Formula	Symmetry	Theory	Result
SiHfCN	Cm	PBEsol	unit-cell volume 174.0 Å³; number of formula units Z 4
Nb6Cr2Sn	Imm2	r2SCAN	volume of the conventional unit cell (Z = 2) 303.8 Å³; volume per atom 16.88 Å³
KPt4Ge2	P4_2/mnm	r2SCAN	cell volume V (14 atoms) 247.1 Å³
GeSSe	P3m1	PBE+D3(BJ)	conventional cell volume 124.1 Å³; number of formula units Z 2